DFT results

Task: estimate the MACE-MPA-0 (machine-learned potential) result for In1 Mn1 Ni2 in Fm-3m.
Answer: conventional cell volume (16 atoms) 224.4 Å³

Task: estimate the r2SCAN result for La3 Lu3 Mo1 Sb2 in P-62m.
Answer: conventional cell volume (Z = 1) 266.0 Å³

Q: What does PET-MAD-S 1.6 (machine-learned potential) give for Ag2 Ni1 O4 Pd1 in P2/m?
A: The conventional cell volume is 100.3 Å³ and the number of formula units Z is 1.

Q: What does r²SCAN+rVV10 give for Ba5 P4 in Cmce?
A: The conventional cell volume is 1162 Å³ and the number of formula units Z is 4.

Q: What does LDA give for Cs1 Na4 in Immm?
A: The conventional cell volume is 444.1 Å³ and the number of formula units Z is 2.

Q: What does r²SCAN+rVV10 give for Na2TlSbS4 in P-421c?
A: The conventional cell volume is 390.9 Å³ and the number of atoms in the cell is 16.

Task: estimate the r2SCAN result for ordered MgSe0.5S0.5 in I-42d.
Answer: conventional cell volume (16 atoms) 390.6 Å³

Q: What does r²SCAN+U give for O12 Pu1 Rb2 Ta3 in R-3m?
A: The conventional cell volume (hexagonal axes) is 879.1 Å³ and the number of formula units Z is 3.